Computed values

Crystal	Symmetry	System	Functional	Remark	Result
R-3c InF3(01-12) on P-3m1 MgAl2C2(0001)	-	-	r2SCAN+rVV10	-	work of separation per unit area 1.29 J m-2; minimum interfacial distance 1.83 Å; dipole potential step across the interface 0.44 eV
ZnRuFeMo	#216	-	r²SCAN	-	magnetic moment 0.00 μB per atom
MgAu2F8	P21/c	holes	r2SCAN + SOC	The holes are so heavy that they may hop rather than move in bands, which the calculation assumes	S (900 K, doping 1e+18 cm⁻³) 876 μV/K; S (900 K, doping 1e+19 cm⁻³) 678 μV/K; S (900 K, doping 1e+20 cm⁻³) 479 μV/K; S (900 K, doping 1e+21 cm⁻³) 279 μV/K
amorphous Al$_{40}$O$_{60}$	-	Cl substituting for O, ⟨…⟩ over sites	HSE06	this method failed its lab check; a learned potential made the glass; the carrier often lies away from the defect	donor level (1+/0) above E$_v$ 5.11 eV; donor level (1+/0) below E$_c$ 0.36 eV; acceptor level (0/1-) above E$_v$ 4.47 eV; acceptor level (0/1-) below E$_c$ 0.99 eV; transition level (1+/1-) above E$_v$ 4.79 eV; transition level (1+/1-) below E$_c$ 0.67 eV
Bi$_3$Sc$_8$AsTe$_4$	#166	Cl substituting for Te (site 1 of 2), on 1 of 8 sublattice sites	BEEF-vdW	-	electronic DOS in a window of about ±0.4 eV centered on the Fermi energy 0.585 states/eV per atom
cubic CoSi$_2$(110)/cubic K$_2$Se(111)	-	-	r2SCAN+rVV10	-	minimum interfacial distance 3.16 Å; dipole potential step across the interface 1.90 eV
ZrInCuSe$_3$	#63	Nb substituting for Zr	r2SCAN with HSE06 band edges	-	number of unpaired spins in charge state +1 0.00; number of unpaired spins in charge state 0 1
NbTl$_2$CsBr$_8$	#10	-	r2SCAN+rVV10	-	energy above hull (E$_{hull}$) 73 meV atom⁻¹; atomisation energy per atom 3.14 eV per atom; volumetric mass density 5.01 g/cc; formation energy E$_f$ calculated with spin–orbit coupling (SOC) -1.105 eV per atom
Li8N2Te	I41md	holes	HSE06 + SOC	-	S (300 K, doping 1e+18 cm⁻³) 573 μV/K; S (300 K, doping 1e+19 cm⁻³) 377 μV/K; S (300 K, doping 1e+20 cm⁻³) 197 μV/K; S (300 K, doping 1e+21 cm⁻³) 62 μV/K
Ga$_3$In$_8$Ba$_3$	#12	-	r²SCAN	-	ΔE$_f$ -0.44 eV per atom
U2Ir3Si5	Ibam	-	r²SCAN	-	largest local spin moment inside an integration sphere 2.25 μB; energy of the most stable non-altermagnetic spin configuration with respect to the most stable altermagnetic one -13 meV per magnetic atom
calcium ferrite-type CaAl2O4	Pnma	(100) surface	r²SCAN	-	valence band maximum below the vacuum level 3.37 eV
PdTe$_2$Se$_2$	#12	-	r2SCAN+rVV10	-	lightness in the CIE L*a*b* color space 77; a* 3; b* (CIELAB color) 6; chroma in the CIE L*a*b* colour space 7
NpSc$_6$O$_{12}$	#148	-	r2SCAN shifted to the HSE06 gap	-	refractive index extrapolated to infinite wavelength 2.06; electronic contribution to the dielectric constant 4.26; real refractive index (589 nm) 2.11; Δn(λ → ∞) 0.055; optical birefringence at 589 nm 0.060; Abbe number (ν$_d$) 34
AuPdTeO$_6$	#15	600 K	r²SCAN	-	a-axis phonon thermal conductivity κ$_{ph}$ 6.1 W/(m K); lattice thermal conductivity along the b axis 6.5 W/(m K); κ$_L$ along c 2.7 W/(m K)
X2-Y2SiO5	C2/c	holes	r2SCAN + SOC	-	maximum PF/τ at 300 K 11 ×10¹⁰ W/(m K² s)